{"compound": "indium aluminum sulfide (InAlS3)", "space_group": "R3m, #160", "system": "+2.25% biaxial strain in the (0001) plane, other dimensions held", "method": "vdW-DF2", "elastic strain energy [meV per atom]": 9.203, "⟨σ_∥⟩ (tension positive) [GPa]": 2.520}
{"compound": "strontium tin selenide (Sr2SnSe3)", "space_group": "P-3m1, #164", "method": "vdW-DF-cx", "directionally averaged hole effective mass (harmonic mean) [m_e]": 0.406}
{"compound": "beta-NaFeO2-type lithium indium diselenide", "method": "r²SCANh", "net magnetic moment μ [Bohr magnetons per atom]": 0.00}
{"compound": "cesium thallium chloride (Cs3TlCl6)", "space_group": "P2_1/c, #14", "method": "r²SCAN+rVV10", "VBM-referenced center of mass of the occupied Cl 3p partial DOS [eV]": -0.69}
{"compound": "C10H26IKN2O6", "space_group": "P-1, #2", "system": "electrons", "method": "r²SCAN + spin-orbit coupling", "absolute Seebeck coefficient S(T = 600 K) at doping level N = 1e+18 cm⁻³ [μV K⁻¹]": -756, "absolute Seebeck coefficient S(T = 600 K) at doping level N = 1e+19 cm⁻³ [μV K⁻¹]": -558, "absolute Seebeck coefficient S(T = 600 K) at doping level N = 1e+20 cm⁻³ [μV K⁻¹]": -360, "absolute Seebeck coefficient S(T = 600 K) at doping level N = 1e+21 cm⁻³ [μV K⁻¹]": -165}
{"compound": "Zr-Al compound Zr3Al2", "space_group": "P4_2/mnm, #136", "method": "r2SCAN meta-GGA", "B_0 [GPa]": 111}
{"compound": "NiMgSi2O6", "space_group": "C2/c, #15", "method": "r²SCAN+U", "heat of formation [eV atom⁻¹]": -2.76}
{"compound": "magnesium palladium oxide (Mg2PdO4)", "space_group": "Cmmm, #65", "system": "(010)-oriented surface, terminated by O over 2 Mg and, on the other side, terminated by PdO2 over O", "method": "r2SCAN meta-GGA", "γ_avg [J/m2]": 1.36, "filled surface-state position with respect to the VB maximum [eV]": 0.70, "unoccupied surface-state position below the conduction band edge [eV]": 0.36, "mean surface stress (f_xx + f_yy)/2 (tension positive) [N/m]": 1.2}